First-principles data

[r²SCAN] BaPdAuGa2 (P4/nmm): mean Bader basin volume V_Bader of Ba = 25.2 Å3, mean Bader basin volume V_Bader of Pd = 24.4 Å3, mean Bader basin volume V_Bader of Au = 25.2 Å3, mean Bader basin volume V_Bader of Ga = 17.7 Å3
[r2SCAN+rVV10] GeAsP (P21): shear modulus μ = 29.0 GPa, Young modulus = 67.9 GPa, Poisson's ratio = 0.17, theoretical density = 4.40 g cm⁻³, modulus of hydrostatic compression = 25.3 GPa, elastic anisotropy index Aᵁ = 3.2
[SevenNet-0 (machine-learned potential)] ordered In0.4Ga0.6P0.8As0.2 (Cm), at p = 4 GPa: volume = 22.1 Å3/atom
[BEEF-vdW] Sn3Se2Te (P2/m) (remark: doubtful: it includes the strain energy of another functional's geometry): ΔHf = -0.37 eV/atom
[r2SCAN with HSE06 band edges] stannite Cu2CdGeSe4 (I-42m), F on Se's site, in the growth that favours it most (remark: further charges may be stable): formation energy with the Fermi level at midgap = 1.21 eV
[HSE06] Ca9CdO10 (C2/m), native Ca interstitial (remark: further charges may be stable): transition level ε(2+/0) measured from the VBM = 4.24 eV, transition level ε(2+/0) measured down from the CBM = 0.85 eV
[PET-OMat-S (machine-learned potential)] BaTiP2 (R-3m): min. optical phonon freq. at Γ (imag. as negative) = 107.0 cm^-1
[r2SCAN+rVV10] Nb(110)/CoAl2O4(110) interface: smallest cross-interface atomic separation = 2.15 Å, interface dipole barrier = 0.348 eV
[r²SCAN] ScFeBC (P4/nmm): partial DOS of Sc 3d states at EF per eV and Sc atom = 0.19, partial DOS of Fe 3d states at EF per eV and Fe atom = 0.64, partial DOS of B 2p states at EF per eV and B atom = 0.13, partial DOS of C 2p states at EF per eV and C atom = 0.20
[HSE06] La2AlP3 (C2/c): calculated E_gap = 1.07 eV
[r²SCAN] Mg2Ag7Sn2Sb (Cmmm): DOS at the Fermi level = 0.31 per eV per atom
[HSE06] CaSi(PO4)2(11-2) slab (C2/m), outermost layer O, subsurface O, from the bulk band edges: surface EA = 1.45 eV
[r²SCAN] Eu2Pt (Fm-3m): ΔHf = -0.87 eV/atom
[r²SCAN] Ba4Ir3NbO12 (R-3m): mean force-constant self-term for Ba = 87 N/m, mean force-constant self-term for Ir = 619 N/m, mean force-constant self-term for Nb = 415 N/m, mean force-constant self-term for O = 195 N/m
[r2SCAN+rVV10] AgNb4P2S20 (C2/c): modulus of hydrostatic compression = 19.3 GPa
[r2SCAN+rVV10] C22H24N4O8 (P-1): E above hull = 158 meV/atom, atomization energy per atom = 4.98 eV/atom, theoretical density = 1.54 g cm⁻³
[r2SCAN+rVV10] (NO)(IF5)(NO3) (P-1): electron effective mass along a = 1.9 m0
[r²SCAN] Tm3Ir (Pnma) (remark: metallic, and in good metals electrons carry most of the heat): Pugh ratio (K/G) = 2.65, speed of sound (longitudinal) = 3.06 km s⁻¹, transverse acoustic velocity = 1.53 km s⁻¹, average sound velocity = 1.72 km s⁻¹, Debye temperature θD = 175 K, lower limit of lattice thermal conductivity = 0.40 W/mK
[r2SCAN+rVV10] C19H12N2O2S (P-1): DOS effective mass md* of the conduction band = 8.7 m0, electron effective density of states (Nc) at 300 K = 6.5e+20 cm⁻³, CB1–CB2 separation = 0.03 eV, hole effective mass = 6.2 m0, hole density-of-states effective mass = 7.4 m0, valence-band effective DOS at 300 K = 5.1e+20 cm⁻³
[r²SCAN] Cu2(PO4)F (C2/c), T/K = 300: cubic force at classical thermal amplitudes (% of harmonic) = 15, off-diagonal contribution to lattice thermal conductivity in percent = 51
[r²SCAN] NiRuAs6 (C2/m): ΔHf = -0.29 eV/atom
[r²SCAN] 2H-MoTe2, molybdenum 3d core state, reference: molybdenum, in space group 229: core-level-to-VBM binding energy difference = 227.66 eV, core-level shift (CLS) = -0.24 eV, initial-state contribution to the core-level shift = -0.20 eV, screening contribution to the core-level shift = -0.04 eV
[r2SCAN and r2SCAN+rVV10] LaPS4 (I41/acd): εs = 9.5
[HSE06] Cu2HgSiSe2S2 (C2), (001) surface, ending in half a plane of Hg over Se, from the bulk band edges: surface EA = 4.22 eV